DFT results

1. WCo6Ga (space group Fm-3m): DFT-r2SCAN unit cell volume 369.0 Å³, number of formula units Z 4, volume per atom 11.53 Å³
2. Pd₃TeS₃Se₂ (space group P3m1): rev-vdW-DF2 unit-cell volume 171.8 Å³, number of atoms in the cell 9, volume per atom 19.08 Å³